First-principles data

Within PET-OMAD-S (machine-learned potential), Al2Sc3N5 (I4/mmm) is found to have a unit-cell volume of 203.2 Å³, a number of formula units Z of 2 and a volume per atom of 10.16 Å³. InTe (Pm-3m) was studied in r2SCAN, where its unit-cell volume equals 57.46 Å³ and its number of atoms in the cell equals 2. Within PBE, ZnCdTe2 (P3m1) is found to have a unit-cell volume of 131.3 Å³, a number of formula units Z of 1 and a volume per atom of 32.83 Å³. B6AsP5 (C222) was studied in r2SCAN, where its unit-cell volume equals 287.5 Å³, its number of formula units Z equals 2 and its volume per atom equals 11.98 Å³.